A (001) slab of CdZn3Se4 (Amm2) (terminated by half a layer of CdZn over 2 Se, from the bulk band edges) was studied in r2SCAN+rVV10, where its surface electron affinity χ equals 4.05 eV. TaW7 (P4/mmm) was studied in DFT-r2SCAN, where its vibrational Helmholtz free energy at 50 K equals 30 meV atom⁻¹, its vibrational Helmholtz free energy at 100 K equals 27 meV atom⁻¹, its vibrational Helmholtz free energy at 200 K equals 10 meV atom⁻¹, its vibrational Helmholtz free energy at 298 K equals -18 meV atom⁻¹, its vibrational Helmholtz free energy at 600 K equals -148 meV atom⁻¹ and its vibrational Helmholtz free energy at 1000 K equals -380 meV atom⁻¹. lanthanum borogermanate stillwellite (P31) was studied in r2SCAN, quasi-harmonic to first order, where its direction-averaged linear expansion coefficient αL(300 K) computed with the r2SCAN functional equals 4.2 ppm/K, its mean linear CTE (300–1000 K, r2SCAN) equals 5.5 ppm/K, its mode-averaged Grüneisen parameter at 300 K calculated with the r²SCAN functional equals 0.78 and its r2SCAN thermal pressure coefficient at 300 K equals 1.77 MPa/K. VPt6Sb (P4/mmm) was studied in DFT-r2SCAN, where its heat of formation equals -0.33 eV/atom. Within Eliashberg theory (on r2SCAN's linear response, with PBEsol's spin-orbit correction), HfTi2Nb4Mo (R3m) is found to have a linear specific heat coefficient γel (r2SCAN, incl. any SOC correction) of 62.64 mJ/(mol K²), a superconducting transition temperature from anisotropic Eliashberg theory in r2SCAN, including any correction for spin-orbit coupling of 16.5 K, a λep of 1.41, a Tc (isotropic Migdal–Eliashberg) of 16.2 K, a relative spread of the superconducting gap over the Fermi surface (r2SCAN, with any SOC correction) of 16 % and a defect-free London length λL calculated with r2SCAN, including the spin-orbit correction if any of 75 nm. Mo4Mn3 (P6/mmm) was studied in DFT-r2SCAN, where its Drude plasma energy ħΩ_p equals 2.08 eV, its Fermi velocity vF (rms) equals 2.06 ×10⁵ m/s, its bulk resistivity × electron mean free path equals 26.8 ×10⁻¹⁶ Ω m², its smallest principal plasma frequency equals 1.78 eV, its largest intraband plasma frequency equals 2.56 eV and its product of resistivity and electron mean free path along the most favourable axis equals 22.7 ×10⁻¹⁶ Ω m². Within DFT-r2SCAN, LiIn2SbTe2 (I-4m2) (biaxially strained by +1.5% in the (110) plane, cell otherwise fixed) is found to have a lowest optical phonon frequency at Γ (imaginary shown as negative) of 40.54 1/cm. Within DFT-PBEsol, ZrTiSi (I4/mmm) is found to have a lowest optical phonon frequency at Γ (imaginary shown as negative) of 139.5 1/cm. Within r2SCAN+rVV10 with HSE06 band edges, strontium on the terbium site in Sr2TbAlSe5 (Cmc21) (remark: further charges may be stable) is found to have a zero-phonon transition energy for electron capture by the q = 0 defect of 2.08 eV, a dFC (electron capture, initial charge state 0) of 0.42 eV, an average phonon energy ⟨ħω⟩ for electron trapping at a defect of charge 0 of 21 meV, a HR factor S, lower limit (e⁻ capture, charge state 0) of 19.5, a classical electron capture barrier ΔEb (initial charge 0) of 1.67 eV and a PL peak position for radiative electron capture by the 0 charge state of 1.67 eV. Within DFT-HSE06, Ta3Nb5Au2 (Amm2) (at 2 GPa) is found to have a calculated bandgap of 0.00 eV. A neutral yttrium vacancy (next to 3 Ge and 3 Se) in Y6Ge2Se3S (P-1) (36-atom supercell, referenced to the pure elements) was studied in r2SCAN-L (remark: doubtful: it includes the strain energy of another functional's geometry), where its formation energy equals 3.40 eV. scheelite-type potassium perruthenate was studied in DFT-r2SCAN, where its incompressibility equals 26 GPa.